{"formula": "LaBiAl2O6", "sg": "R3, no. 146", "case": "neutral lanthanum-on-aluminum antisite defect (La_Al) (site 2 of 2), 40-atom supercell", "xc": "HSE06 hybrid DFT", "theoretical width of the largest electronic gap close to E_F [eV]": 4.087, "theoretical E_gap (HOMO-LUMO) [eV]": 4.087}
{"formula": "HgGeS", "sg": "P3m1, no. 156", "case": "free holes", "xc": "r2SCAN + spin-orbit coupling", "remark": "The undoped crystal's own electrons and holes change the coefficient by 10 μV/K or more up to 10¹⁸ per cm³ at 600 K and up to 10¹⁹ at 900 K, and the second set's often at heavier doping and lower temperature too. Those values hang on the gap, and on giving electrons and holes the same relaxation time. r2SCAN usually makes a gap too narrow. HSE06 gives these bands a gap of 0.94 eV", "S (900 K, doping 1e+18 cm⁻³) [μV/K]": 20, "S (900 K, doping 1e+19 cm⁻³) [μV/K]": 467, "S (900 K, doping 1e+20 cm⁻³) [μV/K]": 317, "S (900 K, doping 1e+21 cm⁻³) [μV/K]": 147}
{"formula": "Mg2SnCl6", "sg": "P-31m", "xc": "r2SCAN+rVV10", "conduction-band effective mass parallel to the ab plane [m₀]": 1.4, "effective electron mass in the c direction [m₀]": 0.69}
{"formula": "Ba2Pt2Ag", "sg": "Immm, no. 71", "xc": "r2SCAN meta-GGA", "mean Bader charge on barium atoms [e]": 1.23, "mean Bader charge on platinum atoms [e]": -1.06, "mean Bader charge on silver atoms [e]": -0.32}
{"formula": "Zr2S", "sg": "P6_3/mmc, no. 194", "case": "uniaxial strain ε = +1.5% along [0001]", "xc": "DFT-LDA", "frequency of the lowest Γ-point optical mode (negative values denote imaginary frequencies) [1/cm]": 75.01}
{"formula": "Ca2Ir4GaSi3", "sg": "P-4m2, no. 115", "xc": "r2SCAN meta-GGA", "optical dielectric constant (real part, 633 nm)": -1.5, "ε″(633 nm)": 16}
{"formula": "BaBiGaO4", "sg": "P2_1/m, no. 11", "xc": "r2SCAN shifted to the HSE06 gap", "n(0)": 1.93, "clamped-ion dielectric permittivity ε(∞)": 3.74, "refractive index at a wavelength of 589 nm": 1.98, "Δn (long-wavelength limit)": 0.048, "birefringence Δn at 589 nm": 0.054, "Abbe coefficient": 25}
{"formula": "orthorhombic Y2TiO5", "xc": "r2SCAN meta-GGA", "rms displacement of O along the a axis at 298 K [Å]": 0.080, "RMS atomic displacement (O, b axis, 298 K) [Å]": 0.074, "root-mean-square displacement of oxygen along the c axis at 298 K [Å]": 0.081}
{"formula": "Sr2FeAlO6", "sg": "Fm-3m", "xc": "r2SCAN+U", "shear modulus G [GPa]": 113, "Young's modulus of elasticity [GPa]": 276, "Poisson ratio": 0.22, "density [g cm⁻³]": 5.44, "bulk modulus [GPa]": 162, "A_U": 0.23}
{"formula": "Sr2IrH5", "sg": "I4mm, no. 107", "case": "+3.6% strain along [001], no Poisson relaxation", "xc": "PET-OMAD-S (machine-learned potential)", "remark": "without LO-TO splitting", "top zone-centre optical mode [1/cm]": 1923}
{"formula": "In0.0625Al0.6875Ga0.25N/AlxGa1−xN (x = 0.3125) heterojunction, (0001) orientation, at the in-plane lattice constant of GaN", "xc": "HSE06 + spin-orbit coupling", "CBM of Al0.3125Ga0.6875N relative to In0.0625Al0.6875Ga0.25N [eV]": -0.256, "theoretical bandgap of In0.0625Al0.6875Ga0.25N [eV]": 4.213, "theoretical bandgap of Al0.3125Ga0.6875N [eV]": 3.795}
{"formula": "CoNiInSb", "sg": "Pmma", "case": "-1.5% biaxial strain in the (100) plane", "xc": "GGA-PBEsol", "a [Å]": 5.087, "cell parameter along the b axis [Å]": 3.890, "cell parameter along the c axis [Å]": 6.693, "density [g cm⁻³]": 8.882, "mean NN distance [Å]": 2.542, "distance from nickel to the closest atom in its first coordination shell [Å]": 2.544}
{"formula": "PdSnAs", "sg": "F-43m, no. 216", "xc": "r2SCAN meta-GGA", "theoretical E_g (with SOC) [eV]": 0.00}
{"formula": "hexagonal TiB2(0001)/wurtz-stannite Cu2MgSiS4(010) interface, coincidence cell 2", "xc": "r2SCAN+rVV10", "shortest nearest-neighbour distance across the interface [Å]": 2.32, "interfacial dipole [eV]": 0.392}
{"formula": "Ti2AlSb3", "sg": "P-4m2", "xc": "r2SCAN meta-GGA", "theoretical VBM–CBM gap [eV]": 0.0}
{"formula": "Sc2InYN4", "sg": "C2/m", "xc": "vdW-DF", "theoretical minimum direct energy gap [eV]": 1.355}